Calculated properties

crystal & space group & system & functional & remark & result \\
\hline
β-Li$_{3}$N & - & - & PBEsol & - & hole mass (harmonic mean over directions) 1.150 m_e; shear modulus (Hill average) 48.50 GPa; Young's modulus (Hill average) 118.1 GPa; elastic constant C11 135.1 GPa; elastic constant C12 53.12 GPa \\
indium aluminum phosphide (InAl$_{2}$P$_{3}$) & P3m1, no. 156 & - & PBE & - & hole mass (harmonic mean over directions) 0.308 m_e \\
Cd2 S3 Te3 Zn4 & Cm, no. 8 & +3% biaxial strain in the (001) plane, other dimensions held & r2SCAN+D3(BJ)-ATM & doubtful & hole mass (harmonic mean over directions) 0.285 m_e \\
Ga3 In3 S2 Se4 & Cm, no. 8 & -3% uniaxial strain along [100], other dimensions held & LDA & - & hole mass (harmonic mean over directions) 0.130 m_e; energy relative to the unstrained cell 3.276 meV/atom; uniaxial stress, positive in tension -1.551 GPa \\
sodium niobium sulfide (NaNbS$_{2}$) & P6$_{3}$/mmc, no. 194 & -0.5% uniaxial strain along [0001] & optB88-vdW & - & hole mass (harmonic mean over directions) 0.647 m_e \\
lithium cadmium arsenide (LiCdAs) & F$\bar{4}$3m, no. 216 & on the lattice of LiZnAs & PBEsol+D3 & - & hole mass (harmonic mean over directions) 0.117 m_e \\
indium aluminum phosphide (InAlP$_{2}$) & P3m1, no. 156 & +0.8% biaxial strain in the (0001) plane & GLLB-SC & - & hole mass (harmonic mean over directions) 0.368 m_e \\
PbZnS2 & P-4m2 & - & SCAN & - & hole mass (harmonic mean over directions) 0.581 m_e \\
pyrite FeS$_{2}$ & Pa$\bar{3}$, no. 205 & at 5 GPa & PBE & doubtful & hole mass (harmonic mean over directions) 3.084 m_e \\
lanthanum yttrium aluminum oxide (LaYAl$_{2}$O$_{6}$) & I$\bar{4}$2m, no. 121 & -4.5% uniaxial strain along [001], other dimensions held & optB86b-vdW & doubtful & hole mass (harmonic mean over directions) 1.971 m_e \\
beryllium zinc sulfide (BeZnS$_{2}$) & P3m1, no. 156 & - & PBEsol & - & hole mass (harmonic mean over directions) 0.548 m_e; shear modulus (Hill average) 44.36 GPa; Young's modulus (Hill average) 113.4 GPa; elastic constant C11 141.9 GPa; elastic constant C12 56.74 GPa \\
rock-salt CsF & Fm-3m & -3% biaxial strain in the (001) plane, other dimensions held & r2SCAN & - & hole mass (harmonic mean over directions) 1.675 m_e; mean in-plane stress, positive in tension -2.494 GPa \\
rocksalt CaSe & Fm$\bar{3}$m, no. 225 & -1% biaxial strain in the (001) plane & PBE & - & hole mass (harmonic mean over directions) 0.385 m_e \\
dolomite CaMgC$_{2}$O$_{6}$ & R$\bar{3}$, no. 148 & -2% biaxial strain in the (0001) plane & PBE & doubtful & hole mass (harmonic mean over directions) 3.651 m_e \\
C4 Si3 Ti1 & P$\bar{4}$m2, no. 115 & -1% biaxial strain in the (001) plane & PBEsol & - & hole mass (harmonic mean over directions) 0.641 m_e; shear modulus (Hill average) 88.24 GPa; Young's modulus (Hill average) 232.9 GPa; elastic constant C11 451.8 GPa; elastic constant C12 44.65 GPa \\
Al4 N1 P3 & P$\bar{4}$3m, no. 215 & - & PBEsol & - & hole mass (harmonic mean over directions) 0.400 m_e; shear modulus (Hill average) 54.92 GPa; Young's modulus (Hill average) 140.1 GPa; highest zone-centre vibration of the computed cell 517.3 cm⁻¹; energy of mixing from AlP and AlN in the F-43m structure 168.6 meV/atom; Poisson's ratio (Hill average) 0.276 \\
scandium indium nitride (Sc$_{2}$InN$_{3}$) & P$\bar{3}$m1, no. 164 & - & r2SCAN & - & hole mass (harmonic mean over directions) 0.423 m_e \\
Ge1 N4 Si2 & Pm, no. 6 & +3% biaxial strain in the (001) plane & GFN1-xTB (tight binding) & - & hole mass (harmonic mean over directions) 1.912 m_e; energy relative to the unstrained cell 17.63 meV/atom; mean in-plane stress, positive in tension 7.897 GPa \\
indium aluminum nitride (InAlN$_{2}$) & R3m, no. 160 & +1.6% biaxial strain in the (0001) plane, other dimensions held & PBEsol & - & hole mass (harmonic mean over directions) 0.307 m_e; energy relative to the unstrained cell 7.425 meV/atom; mean in-plane stress, positive in tension 5.706 GPa \\
cadmium mercury beryllium telluride (CdHgBe$_{2}$Te$_{4}$) & P3m1, no. 156 & - & PBE & - & hole mass (harmonic mean over directions) 0.237 m_e \\
S3 Sr4 Te1 & Pm$\bar{3}$m, no. 221 & - & PBE+D3(BJ) & - & hole mass (harmonic mean over directions) 0.395 m_e \\
Al3 Ga1 S1 Se1 Te2 & P3m1, no. 156 & - & LDA & - & hole mass (harmonic mean over directions) 0.278 m_e \\
InGaAl2O6 & R3 & -3.6% biaxial strain in the (0001) plane & PBE & - & hole mass (harmonic mean over directions) 2.123 m_e \\
magnesium cadmium zinc telluride (Mg$_{2}$CdZnTe$_{4}$) & Pm, no. 6 & - & PBE+D3+SOC & - & hole mass (harmonic mean over directions) 0.283 m_e \\